{"compound": "Cu on ZnSe(110)", "method": "r2SCAN meta-GGA", "interface energy [J/m²]": 1.22}
{"compound": "monoclinic SrMg₂Ga₂N₄", "space_group": "C2/m", "method": "an estimate of Ce³⁺'s light (r2SCAN+U ΔSCF and a learned potential's force constants)", "estimated Stokes shift of Ce³⁺ [eV]": 0.11, "estimated width of each of Ce³⁺'s two emission bands at 300 K [meV]": 130}
{"compound": "trigonal Cs₃AgMg₂Cl₈", "space_group": "P3̄m1", "method": "r2SCAN meta-GGA", "r2SCAN gap without the coupling [eV]": 4.27}
{"compound": "hexagonal TiVInC", "space_group": "P6̄m2", "method": "r2SCAN meta-GGA", "mean interband ε2 from 800 to 2500 nm": 31}
{"compound": "orthorhombic CaCe₃Se₂S₂", "space_group": "Cmmm", "system": "superlattice with a 1 + 1 repeat", "method": "r2SCAN meta-GGA", "remark": "doubtful: it includes the strain energy of another functional's geometry", "formation energy [eV/atom]": -2.13}
{"compound": "monoclinic Zn₂Al₃Sb₃Te₂", "space_group": "C2", "method": "r2SCAN meta-GGA", "volume [Å³/atom]": 29.2}
{"compound": "tetragonal CaAg₂TiS₄", "space_group": "I4̄2m", "method": "HSE06 hybrid DFT", "calculated least direct gap [eV]": 2.51, "calculated band gap with spin-orbit coupling [eV]": 2.31}
{"compound": "monoclinic SbAs₂Se₆", "space_group": "C2/c", "method": "HSE06 hybrid DFT", "calculated band gap with spin-orbit coupling [eV]": 0.00}
{"compound": "orthorhombic Rb₇BiO₂", "space_group": "Cmmm", "method": "r2SCAN+rVV10", "volume [Å³/atom]": 35.7}
{"compound": "tetragonal Zr₂Ni₂Sn", "space_group": "P4/mbm", "method": "r2SCAN meta-GGA", "remark": "metallic, and in good metals electrons carry most of the heat", "bulk over shear modulus": 2.17, "longitudinal sound speed [km/s]": 5.38, "transverse sound speed [km/s]": 2.87, "mean sound speed [km/s]": 3.21, "Debye temperature [K]": 371, "minimum lattice thermal conductivity [W/(m K)]": 0.93}
{"compound": "trigonal TlYPuCl₆", "space_group": "P3̄1c", "method": "r2SCAN+U", "volume [Å³/atom]": 33.6}
{"compound": "tetragonal BaMgBiF", "space_group": "P4/nmm", "method": "r2SCAN+rVV10", "formation energy [eV/atom]": -2.12}